DFT results

Within r2SCAN meta-GGA, orthorhombic intermetallic WNiRh [Imm2, #44] is found to have an energy above hull of 32 meV/atom, a cohesive energy of 6.16 eV/atom, a states at Fermi level of 0.67 per eV per atom, an unenhanced Sommerfeld coefficient of 4.74 mJ/(mol K²), a density of 14.39 g/cm³ and a formation energy with spin-orbit coupling of -0.125 eV/atom.